Q: What does r2SCAN meta-GGA give for As₄BeCdGe₂ [No. 82] (T = 300 K)?
A: The frequency below which heat is carried (50%) is 41 cm-1 and the frequency below which heat is carried (90%) is 97 cm-1.

Task: estimate the r2SCAN meta-GGA result for B₂BaO₆Si [No. 148] (T = 600 K).
Answer: frequency below which heat is carried (50%) 142 cm-1 and frequency below which heat is carried (90%) 526 cm-1

Task: estimate the r2SCAN+U result for Cr₂F₁₂Li₃Na₃ garnet (T = 300 K).
Answer: frequency below which heat is carried (50%) 47 cm-1 and frequency below which heat is carried (90%) 433 cm-1

Q: What does r2SCAN+rVV10 give for Se₂Zr [No. 186] (T = 600 K)?
A: The frequency below which heat is carried (50%) is 49 cm-1 and the frequency below which heat is carried (90%) is 125 cm-1.